## SrMg<sub>2</sub>As<sub>2</sub> in P-3m1
DD-r2SCANH with spin-orbit coupling results
excess of the least direct gap over the band gap by DD-r2SCANH: 0.47 eV

## HfAu4 in Pnma
r²SCAN results
field gradient's asymmetry (Hf): 0.87
quadrupole coupling size (Hf): 305 MHz
highest NQR line (Hf): 60.1 MHz